Simulation summary

Mn3Cr8Si5 in Pm-3m by PBEsol (remark: doubtful) -> mean atomic volume 11.5 Å^3/atom
BaTi₂TeO₈ in C2/m by r2SCAN + SOC -> spin-orbit-induced spin splitting in the valence band 0.00 meV, spin-splitting parameter α of the valence band 0.00 eV Å, conduction-band spin splitting 0.00 meV, CB spin-splitting coefficient α 0.00 eV Å
HfMnC in P-62m by OFR2 (remark: doubtful: it includes the strain energy of another functional's geometry) -> formation enthalpy -0.46 eV atom⁻¹
CrB-type strontium monosilicide in Cmcm, free carriers (electrons) by r2SCAN + SOC (remark: The undoped crystal's own electrons and holes change the coefficient by 10 μV/K or more up to 10²¹ per cm³ at 300 K, up to 10²¹ at 600 K and up to 10²¹ at 900 K, and the second set's often at heavier doping and lower temperature too. Those values, of which some even have their sign reversed, hang on the overlap, and on giving electrons and holes the same relaxation time. r2SCAN can close a real gap) -> Seebeck coefficient at 900 K and a carrier concentration of 1e+18 cm⁻³ -9 μV/K, Seebeck coefficient at 900 K and a carrier concentration of 1e+19 cm⁻³ -9 μV/K, Seebeck coefficient at 900 K and a carrier concentration of 1e+20 cm⁻³ -10 μV/K, Seebeck coefficient at 900 K and a carrier concentration of 1e+21 cm⁻³ -21 μV/K
C20H30Cl2O2P2Pt in P-1 by r2SCAN+rVV10 -> average QTAIM charge of Pt 0.22 e, average QTAIM charge of H 0.08 e, average QTAIM charge of C -0.14 e, average QTAIM charge of P 2.06 e, average QTAIM charge of O -1.41 e, average QTAIM charge of Cl -0.52 e
Ni₂CoAl in I4/mmm by r2SCAN -> magnetic moment at the Ni site 0.37 μ_B, magnetic moment at the Co site 1.65 μ_B, magnetic moment at the Al site -0.06 μ_B
SrCoSeO6 in C2 by r2SCAN+U -> valence-band effective DOS at 300 K 7.7e+19 per cm³, energy separation to the next valence band of the same spin 0.31 eV, energy spacing ΔE between the α- and β-spin valence-band tops 0.14 eV
pyroxene NaGe₂VO₆ by r2SCAN+U and HSE06 -> strongest infrared line wavenumber 729 cm-1, highest infrared intensity among the vibrational modes 1244 km/mol, total IR intensity 6911 km/mol, highest LO frequency of the IR-active modes 937 cm-1
RbLuMgTe₃ in P2₁/m by r2SCAN+rVV10 -> principal EFG component Vzz at the Rb site -1.05 ×10²¹ V/m², rubidium electric field gradient (EFG) asymmetry parameter 0.42, magnitude of the Rb quadrupole coupling constant 3.39 MHz, maximum rubidium nuclear quadrupole resonance (NQR) frequency 1.74 MHz, principal EFG component Vzz at the Lu site 5.61 ×10²¹ V/m², lutetium electric field gradient (EFG) asymmetry parameter 0.24
Y₄₀O₆₀ glass (at.%), V_{Y} by HSE06 (remark: this method failed its lab check; a learned potential made the glass) -> σ[ε(-1/-2)] over sites, level referenced to the VBM 0.35 eV, σ[ε(-2/-3)] over sites, level referenced to the VBM 0.28 eV, σ[ε(-1/-3)] over sites, level referenced to the VBM 0.29 eV
Hf₂TiNiPd₃As₄ in Pm by HSE06 -> calculated band gap 0.00 eV
ZnCrN₂ in Pna2₁ by r2SCAN -> elastic shear modulus 70.8 GPa, Young's modulus E 188 GPa, transverse contraction ratio 0.33, mass density 5.37 g/cm3, inverse volume compressibility 181 GPa, universal elastic anisotropy (AU) 0.07